Calculations on Mo₂SSe₃ in P-3m1 (-1.6% biaxial strain in the (0001) plane) with GFN1-xTB (tight binding) (remark: doubtful: it relaxed to a cell whose proportions differ from the given one's by over 8%) yield a total energy per atom referenced to zero strain of 5.153 meV/atom and an average in-plane stress (tensile positive) of -2.704 GPa.

With PET-MAD-S 1.6 (machine-learned potential), we obtain for Al₂PAs in P-4m2 (+3% biaxial strain in the (001) plane) a total energy per atom referenced to zero strain of 13.19 meV/atom and an average in-plane stress (tensile positive) of 3.179 GPa.

With MS2, we obtain for zinc-blende GaAs in F-43m (-1.5% biaxial strain in the (001) plane) a total energy per atom referenced to zero strain of 3.039 meV/atom and an average in-plane stress (tensile positive) of -1.637 GPa.

Calculations on NaPF6 in Fm-3m (+1.5% biaxial strain in the (001) plane) with vdW-DF-C09 yield a total energy per atom referenced to zero strain of 1.777 meV/atom and an average in-plane stress (tensile positive) of 1.266 GPa.

With PET-OMAD-S (machine-learned potential), we obtain for 6H-SiC (+1.6% uniaxial strain along [0001]) a total energy per atom referenced to zero strain of 4.162 meV/atom and a tension-positive uniaxial stress of 7.918 GPa.

Calculations on rock-salt LiCl in Fm-3m (+3% biaxial strain in the (110) plane, other dimensions held) with PBEsol yield a total energy per atom referenced to zero strain of 6.657 meV/atom and an average in-plane stress (tensile positive) of 2.251 GPa.

Calculations on galena (PbS) in Fm-3m (+3% biaxial strain in the (111) plane) with PBEsol yield a total energy per atom referenced to zero strain of 11.23 meV/atom and an average in-plane stress (tensile positive) of 2.315 GPa.

Calculations on zinc-blende CdTe in F-43m (+2% biaxial strain in the (001) plane) with SCAN yield a total energy per atom referenced to zero strain of 3.514 meV/atom and an average in-plane stress (tensile positive) of 0.749 GPa.

With PET-OMat-S (machine-learned potential), we obtain for ScAlN₂ in P4/nmm (+2.4% biaxial strain in the (001) plane, other dimensions held) a total energy per atom referenced to zero strain of 15.47 meV/atom and an average in-plane stress (tensile positive) of 9.476 GPa.

Calculations on zinc-blende InP in F-43m (+1.5% biaxial strain in the (001) plane) with PBEsol yield a total energy per atom referenced to zero strain of 3.026 meV/atom and an average in-plane stress (tensile positive) of 1.269 GPa.

Calculations on RuB2 in Pmmn (+2.4% biaxial strain in the (001) plane, other dimensions held) with MACE-MPA-0 (machine-learned potential) yield a total energy per atom referenced to zero strain of 18.05 meV/atom and an average in-plane stress (tensile positive) of 12.35 GPa.

Calculations on zinc-blende ZnS in F-43m (-3% uniaxial strain along [001]) with PET-OMat-S (machine-learned potential) yield a total energy per atom referenced to zero strain of 3.044 meV/atom and a tension-positive uniaxial stress of -1.610 GPa.

With PET-MAD-S 1.6 (machine-learned potential), we obtain for hexagonal Na₃P in P6₃/mmc (-2% biaxial strain in the (0001) plane) a total energy per atom referenced to zero strain of 4.603 meV/atom and an average in-plane stress (tensile positive) of -1.680 GPa.

Calculations on CsGeI₂Br in Pmmm (+2% biaxial strain in the (001) plane) with PET-OMAD-S (machine-learned potential) yield a total energy per atom referenced to zero strain of 3.795 meV/atom and an average in-plane stress (tensile positive) of 0.783 GPa.

With GFN1-xTB (tight binding), we obtain for InGa₅P₃As₃ in Pm (+3% uniaxial strain along [001]) a total energy per atom referenced to zero strain of 5.554 meV/atom and a tension-positive uniaxial stress of 2.488 GPa.

With PET-OMat-S (machine-learned potential), we obtain for L12 MgAg₃ (-0.8% biaxial strain in the (001) plane) a total energy per atom referenced to zero strain of 0.551 meV/atom and an average in-plane stress (tensile positive) of -0.621 GPa.